Computed values

Q: What does r2SCAN meta-GGA give for monoclinic Zn3Mo2O9 in P2_1/m?
A: The average frequency weighted by the Zn partial VDOS is 174 cm^-1, the average frequency weighted by the Mo partial VDOS is 301 cm^-1 and the average frequency weighted by the O partial VDOS is 430 cm^-1.

Q: What does r2SCAN meta-GGA give for Sc2Zr4Ge3C3 in C2/c?
A: The g(EF) is 0.25 per eV per atom.

Q: What does r²SCAN+rVV10 give for Th3Bi2N2 in C2/m?
A: The optical dielectric constant (real part, 633 nm) is 15 and the imaginary relative permittivity (2nk) at 633 nm is 11.

Task: estimate the r²SCAN+rVV10 result for tetragonal LiBaInSb2 in I-4m2.
Answer: Sb 5s-band center vs. VBM (occupied states) -9.17 eV, number of electrons in occupied 5p states per Sb atom 4.2 and Sb 5p-band center vs. VBM (occupied states) -2.36 eV

Q: What does DFT-LDA give for monoclinic TiV13Co2 in Cm (far pair)?
A: The N(E) within ~0.4 eV of EF is 1.368 states/eV per atom.

Q: What does r²SCAN+rVV10 give for beta-CdIn2Se4 in I-4?
A: The splitting of the top two valence bands is 0.00 eV.

Task: estimate the r2SCAN meta-GGA result for Ca2UPuN4 in P2/m.
Answer: electronic density of states N(EF) with SO coupling 0.35 per eV per atom

Task: estimate the r²SCAN+rVV10 shifted to the HSE06 gap result for Fr2AgCl4 in P4/mmm.
Answer: theoretical absorption onset relative to the band gap 0.02 eV, direct absorption edge (α = 10 μm⁻¹) 1.73 eV, direct contribution to the absorption coefficient at 589 nm 0.00 per μm and ideal solar conversion efficiency of a 0.5 micron thick PV cell without phonon-assisted absorption 6.9 %

Q: What does r2SCAN meta-GGA give for monoclinic AgAuSe2 in C2/m?
A: The colour parameter L* is 72, the a* coordinate in CIELAB color space is 2, the colour coordinate b* is 3 and the metric chroma C*ab is 4.

Task: estimate the r²SCAN+rVV10 result for orthorhombic K4Sb3 in Cmcm.
Answer: wavelength at the reflectance minimum 470 nm and dip reflectance 21 %

Q: What does r2SCAN meta-GGA give for trigonal HfZr3Sb4 in P3m1?
A: The mean imaginary dielectric constant ε₂ due to interband transitions at wavelengths of 800 to 2500 nm is 35.

Q: What does r²SCAN+rVV10 give for WB2 (0001) on top of MgTiO3 (0001)?
A: The shortest distance across the interface is 2.11 angstrom and the interface dipole potential step ΔV is 2.82 eV.